DFT results

compound	space group	system	functional	remark	result	experiment
Pt9Au	C2/m	-	r²SCAN+rVV10	-	crystal density 21.18 g/cm³; energy relative to the most stable decomposition products 22 meV atom⁻¹; atomization energy per atom 5.87 eV per atom; DOS(EF) 1.61 per eV per atom	-
wurtzite ZnTe	P63mc	at 6 GPa	PET-OMAD-S (machine-learned potential)	-	directionally averaged lattice thermal conductivity κL at room temperature 12.56 W m-1 K-1; κ_lat ⊥ c at room temperature 11.92 W m-1 K-1; phonon thermal conductivity along the c-axis at room temperature 13.85 W m-1 K-1; Tr(κL)/3 at room temperature with zero isotopic mass variance 13.15 W m-1 K-1	ZnTe (F-43m) at ambient pressure: thermal conductivity = 0.18 W/(cm K), or 18 W/(m K) (300 K, lattice part); ZnTe (cubic, F-43m) at ambient pressure: thermal conductivity = 0.18 W/(cm K) (300 K)
Ca2PI	R-3m	-	DFT (PBEsol)	without LO-TO splitting	highest Γ-point phonon frequency 255 1/cm	-
GaInLi2Te4	I-4	-	PET-OMAD-S (machine-learned potential)	-	E_f -0.6 eV per atom	-